First-principles data

Formula & Space group & Functional & Remark & Result \\
\hline
WTiO4 & Pmn21 & PET-MAD-S 1.6 (machine-learned potential) & - & unit cell volume (Z = 2) 129.4 Å³ \\
SrTiO$_3$ & #99 & GGA-PBE & - & unit cell volume (Z = 1) 61.50 Å³; volume per atom 12.30 Å³ \\
Zr$_2$Au$_3$ & #129 & GGA-PBEsol & - & unit cell volume 187.1 Å³; number of formula units Z 2 \\
Mo2N & P63/mmc & HSE12s+SOC & - & unit cell volume 70.18 Å³; number of atoms in the cell 6 \\
Fe2P & P-62m & PBE+U & - & unit cell volume 120.9 Å³; number of atoms in the cell 9 \\
Sc4AgAuGa2 & R-3m & r²SCAN & - & unit cell volume (hexagonal axes, 24 atoms) 463.9 Å³; volume per atom 19.33 Å³ \\
Sr$_3$SiO$_5$ & #130 & r²SCAN & - & unit cell volume 521.6 Å³; number of formula units Z 4; volume per atom 14.49 Å³ \\
HfIr & #65 & r²SCAN & - & unit cell volume 138.7 Å³; number of atoms in the cell 8; volume per atom 17.33 Å³ \\
NiSn$_4$ & #69 & DFT-LDA & - & unit cell volume 449.7 Å³; number of atoms in the cell 20 \\
InAl$_2$GaAs$_2$Sb$_2$ & #6 & GGA-PBEsol & - & unit cell volume (8 atoms) 216.4 Å³ \\
Cu9In2Ge & P4/mmm & BEEF-vdW & - & unit cell volume (12 atoms) 171.2 Å³ \\
MgCoSn & #129 & r²SCAN & doubtful & unit cell volume (Z = 2) 110.6 Å³; volume per atom 18.43 Å³ \\
BaZnPb & #194 & r2SCAN+rVV10 & - & unit cell volume (Z = 2) 193.5 Å³ \\
RbCN & #59 & HSE & - & unit cell volume 161.1 Å³; number of atoms in the cell 6 \\
CsCdBr2Cl & P4/mmm & r²SCAN & - & unit cell volume (Z = 1) 161.9 Å³ \\
Sb(BF$_4$)F$_4$ & #14 & r2SCAN+rVV10 & - & unit cell volume 512.8 Å³; number of formula units Z 4 \\
CsGaNpBr$_6$ & #149 & r2SCAN+U & - & unit cell volume (9 atoms) 399.0 Å³; volume per atom 44.33 Å³ \\
Au$_3$SbBi$_2$ & #63 & GGA-PBEsol & - & unit cell volume (24 atoms) 584.0 Å³ \\
Cs$_4$KCuO$_2$Te & #123 & MACE-MPA-0+D3(BJ) (machine-learned potential) & - & unit cell volume (Z = 1) 318.2 Å³ \\
Mo$_3$Ru$_3$Ga$_2$ & #160 & PET-MAD-S 1.6 (machine-learned potential) & - & unit cell volume (hexagonal axes) 347.1 Å³; number of formula units Z 3; volume per atom 14.46 Å³ \\
Ge$_5$S$_2$SeTe$_2$ & #107 & GGA-PBE & - & unit cell volume (20 atoms) 488.9 Å³ \\
α-Cd3P2 & P42/nmc & optB88-vdW & - & unit cell volume 972.8 Å³; number of atoms in the cell 40 \\
MgZnO2 & Pm & GGA-PBEsol & - & unit cell volume 142.3 Å³; number of formula units Z 3; volume per atom 11.86 Å³ \\
Cu$_2$SiSeS$_3$ & #1 & PET-OMAD-S (machine-learned potential) & - & unit cell volume 130.5 Å³; number of formula units Z 1; volume per atom 18.64 Å³ \\